Sc4PbTe3 (Pm-3m) | r²SCAN | unit-cell volume (8 atoms): 206.4 Å³
CsSmSe4 (P4/nbm) | r2SCAN+rVV10 | unit-cell volume (12 atoms): 358.9 Å³
tantalum arsenide (#194) | rev-vdW-DF2 | unit-cell volume: 86.75 Å³ | number of formula units Z: 2
Zr$_{7}$AlN$_{2}$ (#225) | HSE06 | unit-cell volume (40 atoms): 730.2 Å³
InGa$_{3}$Al$_{2}$P$_{6}$ (#156) | WC | unit-cell volume: 257.8 Å³ | number of atoms in the cell: 12
Ca2SBr2 (P-3m1) | r²SCAN | unit-cell volume (Z = 1): 146.4 Å³
alpha-Cs3Sb2Cl9 (P-3m1) | r2SCAN+rVV10 | unit-cell volume: 449.4 Å³ | number of formula units Z: 1
BaZn$_{3}$Al$_{2}$ (#62) | LDA | unit-cell volume (Z = 4): 462.7 Å³
Ca$_{2}$CuBiO$_{4}$ (#123) | GGA-PBE | unit-cell volume (8 atoms): 118.2 Å³
BaCrF$_{5}$ (#19) | r2SCAN+U | unit-cell volume: 390.9 Å³ | number of atoms in the cell: 28
Ca3MgGe8O20 (Pm) | r²SCAN | unit-cell volume (32 atoms): 342.9 Å³ | volume per atom: 10.72 Å³
MgGd$_{3}$O (#221) | MACE-MPA-0 (machine-learned potential) (remark: not the ground state) | unit-cell volume: 117.6 Å³ | number of formula units Z: 1 | volume per atom: 23.51 Å³
Ti$_{8}$Al$_{4}$CN$_{3}$ (#164) | PET-MAD-S 1.6 (machine-learned potential) | unit-cell volume: 213.6 Å³ | number of formula units Z: 1
Be$_{4}$TeSe$_{3}$ (#156) | vdW-DF-cx | unit-cell volume: 148.0 Å³ | number of atoms in the cell: 8
InSbBr6 (C2) | r2SCAN+rVV10 | unit-cell volume: 517.4 Å³ | number of formula units Z: 2 | volume per atom: 32.34 Å³
CsK$_{2}$Na (#123) | GGA-PBEsol | unit-cell volume: 276.3 Å³ | number of formula units Z: 1
selenium (#152) | LDA | unit-cell volume: 68.78 Å³ | number of atoms in the cell: 3
Cu$_{3}$Ge$_{15}$O$_{26}$ (#1) | r²SCAN | unit-cell volume (44 atoms): 458.5 Å³ | volume per atom: 10.42 Å³
Ge2SiN4 (I-42d) | GGA-PBEsol | unit-cell volume (Z = 4): 300.1 Å³ | volume per atom: 10.72 Å³
CuIn2Bi (R3m) | GGA-PBEsol | unit-cell volume (hexagonal axes): 286.9 Å³ | number of atoms in the cell: 12 | volume per atom: 23.91 Å³
HgZnTe$_{2}$ (#115) | Stillinger-Weber (force field) | unit-cell volume: 123.7 Å³ | number of atoms in the cell: 4 | volume per atom: 30.92 Å³
La$_{4}$O (#221) | PET-OMAD-S (machine-learned potential) | unit-cell volume: 136.8 Å³ | number of atoms in the cell: 5
MgRu$_{3}$Sb$_{3}$ (#187) | r2SCAN+rVV10 | unit-cell volume (7 atoms): 128.0 Å³
LiO (P42/mnm) | r²SCAN | unit-cell volume: 76.85 Å³ | number of atoms in the cell: 8 | volume per atom: 9.606 Å³
PtMg$_{3}$ (#221) | r²SCAN | unit-cell volume: 70.23 Å³ | number of formula units Z: 1
BePb2Zn2Te5 (R3m) | PET-OMat-S (machine-learned potential) | unit-cell volume (hexagonal axes): 1015 Å³ | number of formula units Z: 3 | volume per atom: 33.83 Å³
Y2InN3 (P4/mmm) | MACE-MPA-0+D3(BJ) (machine-learned potential) | unit-cell volume (Z = 2): 167.9 Å³ | volume per atom: 13.99 Å³
KHfO2F (P4/mmm) | HSEsol | unit-cell volume (5 atoms): 69.85 Å³
Zn$_{2}$GeSiP$_{4}$ (#121) | PET-OMat-S (machine-learned potential) | unit-cell volume: 318.0 Å³ | number of formula units Z: 2
HfTiC$_{2}$ (#156) | LDA | unit-cell volume: 51.95 Å³ | number of atoms in the cell: 4 | volume per atom: 12.99 Å³
Li$_{8}$Se$_{3}$S (#221) | GGA-PBE | unit-cell volume: 209.5 Å³ | number of formula units Z: 1
T′-neodymium cuprate | r2SCANh | unit-cell volume (Z = 2): 190.4 Å³ | volume per atom: 13.60 Å³